Simulation summary

monoclinic RuAgF5 (#15) by HSE06 → computed band gap Eg 2.27 eV
orthorhombic Ti2PtBa4O10 (#64), La(Ba) defect, 8f lattice site located at 0, 0.03, 0.36 by r2SCAN with HSE06 band edges → 0–0 transition energy for hole capture starting from charge state -1 2.56 eV, relaxation energy E_rel (hole capture, initial charge -1) 1.25 eV, mean phonon energy of the q → q + 1 hole-capture transition with q = -1 42 meV, lower limit on the Huang–Rhys factor for hole capture by a center of charge -1 29.9, classical NMP hole-capture barrier (initial charge state -1) 0.35 eV, photoluminescence peak energy for radiative recombination of a valence-band hole with the defect in charge state -1 1.31 eV
rutile SnO2 (P42/mnm), As on O's site, in the growth that favours it most by r2SCAN with HSE06 band edges (remark: further charges may be stable) → formation energy at the VBM for charge state 0 5.04 eV, formation energy at the VBM for charge state -1 8.05 eV
monoclinic strontium monofluorophosphate (#14) by r²SCAN → highest lattice vibrational frequency 1257 1/cm, maximum ωLO(Γ) 1257 1/cm, ⟨ωph⟩ 433 1/cm, Debye temperature from the mean lattice vibrational frequency 832 K, largest phonon band gap 209 1/cm, vibrational energy at 0 K 80.6 meV per atom
tetragonal GaCd2AgS4 (#121) by r²SCAN → computed smallest valence-to-conduction band separation at the same k-point 1.44 eV [experiment: GaCd2AgS4 (orthorhombic, Pmn21): optical gap 2.15 eV (300 K)]
trigonal AlGa4BAs6 (#156), biaxially strained by -1% in the (11-20) plane by vdW-DF2 → ΔE vs. the undeformed cell 1.819 meV per atom, average in-plane normal stress (+ tensile, − compressive) -1.215 GPa
CsErZnSe3 (Cmcm), Er on Zn's site by HSE06 (remark: further charges may be stable; 4f levels left out) → ε(0/+) − Ev 2.58 eV, Ec − ε(0/+) 0.47 eV
monoclinic Au2BaSbAs (#11) by r2SCAN+rVV10 → Ba 5p electron count per atom (filled states) 6.0, mean energy of the filled barium 5p states measured from the Fermi level -13.71 eV, Au 5d electron count per atom (filled states) 9.7, mean energy of the filled gold 5d states measured from the Fermi level -4.94 eV, Sb 5s electron count per atom (filled states) 1.8, mean energy of the filled antimony 5s states measured from the Fermi level -9.60 eV
tetragonal W7Al (#123) by GFN1-xTB (tight binding) (remark: without LO-TO splitting) → ω_max(Γ) 263 1/cm
Sc2Mn4SiGeC2 (Amm2) by PBEsol → electronic density of states near the Fermi level (within about 0.2 eV) 0.635 states/eV per atom, spin polarisation of the electronic states near the Fermi level 2.05 %, largest on-site spin moment 1.053 μB
Mn3Rh4Si (I4/mmm) by r²SCAN → ε2^inter(3 eV) 13, ε2^inter(5 eV) 10
hexagonal NiMn3 (#194) by r²SCAN → plasma frequency 3.44 eV, Fermi velocity vF (rms) 3.67 ×10⁵ m/s, λ × ρ0 16.6 ×10⁻¹⁶ Ω m², ωp,min 2.96 eV, highest plasma frequency ωp in any direction 4.24 eV, ρλ along the most favorable axis 11.3 ×10⁻¹⁶ Ω m²
delafossite CuGaO2 (R-3m), O 1s core level by HSE06 → binding energy EB (E_VBM = 0) 528.97 eV
trigonal Sr2H3I (#164), p-type carriers by r2SCAN + spin-orbit coupling → thermopower S with 1e+18 carriers/cm³ at 900 K 580 μV/K, thermopower S with 1e+19 carriers/cm³ at 900 K 383 μV/K, thermopower S with 1e+20 carriers/cm³ at 900 K 190 μV/K
MgCd6S7 (R3m) by TM → computed Eg^dir 1.393 eV
hexagonal Zn2Cu3Ba (#191) by r²SCAN → average volume of barium atoms by Bader partitioning 24.9 Å3, average volume of copper atoms by Bader partitioning 17.0 Å3, average volume of zinc atoms by Bader partitioning 15.6 Å3
trigonal Nb5TaC6 (#164) by r²SCAN → electronic density of states near the Fermi level (within about 0.4 eV) 0.336 states/eV per atom
rhombohedral In2Zr5C3 (#166) by r²SCAN → modulus of rigidity (G) 98.0 GPa, Young's modulus (Y) 238 GPa, lateral contraction ratio ν 0.21, crystallographic density Dx 6.91 g/cc, bulk modulus −V(∂P/∂V) 138 GPa, universal anisotropy 0.08
tetragonal RuNiScSi2 (#119) by r²SCAN → minimum Ni–Si interatomic distance 2.31 Å, minimum Ru–Si interatomic distance 2.31 Å, minimum Sc–Si interatomic distance 2.97 Å
SnP3 on AlN(10-10) by r2SCAN with HSE06 band edges (remark: this method failed its lab check) → n-type barrier height 2.47 eV, p-type barrier height 3.14 eV
double perovskite Cs2NaFeCl6 (Fm-3m), at 300 K by r2SCAN+U+rVV10 → cutoff frequency for 50% of the phonon heat transport in 100 nm grains 40 1/cm, cutoff frequency for 90% of the phonon heat transport in 100 nm grains 185 1/cm
monoclinic Ni2La2Ge2C (#12) by r²SCAN → EFG Vzz (La) 7.04 ×10²¹ V/m², La-site field-gradient asymmetry parameter 0.71, unsigned quadrupole coupling constant (QCC) of La 35.1 MHz, highest nuclear quadrupole resonance frequency of lanthanum 7.11 MHz, EFG Vzz (Ni) 2.70 ×10²¹ V/m², Ni-site field-gradient asymmetry parameter 0.54
tetragonal AgTiHf2 (#123) by r²SCAN → Hf 5d partial density of states at the Fermi level per eV per Hf atom 0.94, Ti 3d partial density of states at the Fermi level per eV per Ti atom 0.67, Ag 4d partial density of states at the Fermi level per eV per Ag atom 0.039
hexagonal Cu9Mn3Sm2P7 (#174) by r²SCAN → total magnetic moment μ_tot excluding 4f electrons 4.81 μB per formula unit, magnetization μ₀M without 4f moments 0.19 T, degree of spin polarisation at the Fermi energy in per cent (4f moments omitted) 2